{"compound": "monoclinic LiCe(CN2)2", "space_group": "P2_1/m, monoclinic", "method": "DFT-r2SCAN", "unit cell volume [Å³]": 200.0, "number of formula units Z": 2}
{"compound": "trigonal AuGaTe2", "space_group": "P3m1, trigonal", "method": "rVV10", "unit cell volume (8 atoms) [Å³]": 241.7}
{"compound": "orthorhombic PbVO3Cl", "space_group": "Pnma, orthorhombic", "method": "PBE+U", "unit cell volume (24 atoms) [Å³]": 419.0}
{"compound": "rhombohedral MgSc2HfO6", "space_group": "R-3, rhombohedral", "method": "DFT-r2SCAN", "unit cell volume (hexagonal axes) [Å³]": 362.3, "number of atoms in the cell": 30, "volume per atom [Å³]": 12.08}
{"compound": "orthorhombic Ti2MoGe6", "space_group": "C222, orthorhombic", "method": "DFT-PBEsol", "unit cell volume (18 atoms) [Å³]": 273.6}
{"compound": "cubic Co4C", "space_group": "Pm-3m, cubic", "method": "DFT (LDA)", "remark": "doubtful", "unit cell volume [Å³]": 47.72, "number of formula units Z": 1}
{"compound": "hexagonal Zr2Be2Te", "space_group": "P-6m2, hexagonal", "method": "DFT-r2SCAN", "unit cell volume [Å³]": 89.30, "number of atoms in the cell": 5}
{"compound": "In5B2AlP8", "space_group": "Pm", "method": "GFN1-xTB (tight binding)", "unit cell volume (16 atoms) [Å³]": 349.7}